Calculated properties

[r²SCAN+rVV10] Ba2NbO2F3 (space group I-4m2): unit cell volume (Z = 2) = 252.3 Å³, volume per atom = 15.77 Å³
[DFT (PBEsol)] GaAlP₂ (space group Cm): unit cell volume = 324.6 Å³, number of formula units Z = 4
[DFT (PBE)] CsCl-type VMn: unit cell volume = 23.68 Å³, number of atoms in the cell = 2
[DFT (PBE)] La₂Ni₂ZnB₂ (space group C2/c): unit cell volume (Z = 8) = 901.6 Å³
[DFT (r2SCAN)] Ta (space group Im-3m): unit cell volume = 36.31 Å³, number of atoms in the cell = 2
[DFT (r2SCAN)] CrTiNbO₆ (space group P3): unit cell volume = 93.87 Å³, number of formula units Z = 1
[PET-OMAD-S (machine-learned potential)] MgCu₂SnS₄ (space group P4̄2m): unit cell volume (8 atoms) = 161.5 Å³
[DFT (PBEsol)] SnSiGe₂ (space group P4̄m2): unit cell volume = 98.49 Å³, number of formula units Z = 1
[optB88-vdW] MnBi2Te4 (space group R-3m): unit cell volume (hexagonal axes) = 691.1 Å³, number of formula units Z = 3, volume per atom = 32.91 Å³
[DFT (r2SCAN)] Ti₂Ni₂Ga (space group P4/mbm): unit cell volume = 136.5 Å³, number of atoms in the cell = 10
[EAM (force field)] TaCo (space group Cmcm) (remark: doubtful: it relaxed to a cell whose proportions differ from the given one's by over 8%): unit cell volume = 347.4 Å³, number of formula units Z = 12
[hybrid DFT (HSE06)] NaO₂Cl (space group C2/c): unit cell volume = 249.2 Å³, number of formula units Z = 4, volume per atom = 15.57 Å³
[PBE+D3(BJ)] Ag2CdGeO4 (space group P-3m1): unit cell volume (Z = 1) = 103.6 Å³
[DFT (r2SCAN)] LiNbO3-type MgTiO3 (space group R3c): unit cell volume (hexagonal axes, 30 atoms) = 305.7 Å³
[r²SCAN+rVV10] Hf₃ScP₄ (space group P3m1): unit cell volume (8 atoms) = 144.5 Å³
[DFT (r2SCAN)] Zr₃Ti₂Ir₃ (space group P6₃/mcm): unit cell volume = 285.4 Å³, number of atoms in the cell = 16
[DFT (r2SCAN)] B4N3P (space group Amm2): unit cell volume (16 atoms) = 117.6 Å³
[r²SCAN+rVV10] Ca₂GaBi₄ (space group I4/mmm): unit cell volume (Z = 2) = 428.0 Å³, volume per atom = 30.57 Å³
[DFT (PBE)] V₄Ir₇Si₂ (space group Pbam): unit cell volume = 367.6 Å³, number of formula units Z = 2
[r²SCAN+D3(BJ)-ATM+SOC] IrAlO₄ (space group I4₁md): unit cell volume = 232.9 Å³, number of formula units Z = 4, volume per atom = 9.702 Å³
[DFT (PBEsol)] Cd3HgS4 (space group Cmmm): unit cell volume = 319.8 Å³, number of formula units Z = 2
[DFT (LDA)] AlGa2B3N3P3 (space group P-62m): unit cell volume = 173.4 Å³, number of atoms in the cell = 12
[DFT (r2SCAN)] Co₈Mn₃FeGa₄ (space group Pm3̄m): unit cell volume (16 atoms) = 184.8 Å³
[DFT (r2SCAN)] MnCo₂In₂ (space group Immm): unit cell volume (Z = 2) = 158.9 Å³, volume per atom = 15.89 Å³
[r²SCAN+rVV10] AgCuIn₂Se₄ (space group I4̄): unit cell volume (Z = 2) = 413.6 Å³
[PBE+D3(BJ)] Ga2TeSe (space group R3m): unit cell volume (hexagonal axes) = 326.0 Å³, number of formula units Z = 3
[DFT (r2SCAN)] Ti₂SbN (space group P6₃/mmc): unit cell volume = 116.0 Å³, number of formula units Z = 2, volume per atom = 14.50 Å³
[r²SCAN+rVV10] CaLu₂ZrSeS₅ (space group P1): unit cell volume = 239.5 Å³, number of atoms in the cell = 10
[DFT (PBEsol)] TaNbZn (space group P4/nmm): unit cell volume (6 atoms) = 99.55 Å³
[DFT (PBEsol)] SnSiC (space group Imm2): unit cell volume (12 atoms) = 203.4 Å³
[DFT (PBE)] Tb₅Ni₂Sb (space group I4/mcm): unit cell volume = 786.6 Å³, number of atoms in the cell = 32
[SCAN+rVV10] BaB₂GeO₆ (space group R3̄): unit cell volume (hexagonal axes, 30 atoms) = 348.2 Å³, volume per atom = 11.61 Å³